crystal; space group; case; functional; result
VNbN2; P-6m2; -; DFT-PBE; theoretical E_gap 0.00 eV
InScN2; P3m1; fixed InAlN2 cell; DFT-PBEsol; "mean distance to the closest neighbouring atom 2.017 Å; average Sc-site bond length (4 nearest neighbors) 2.004 Å"
Sn3ReS8; P-6m2; -; DFT (LDA); average DOS within approximately ±0.4 eV of the Fermi level 0.228 states/eV per atom
alpha-MgH2; -; +4.5% [001]/[100] shear strain; HSE06@PBE; theoretical E_gap 4.71 eV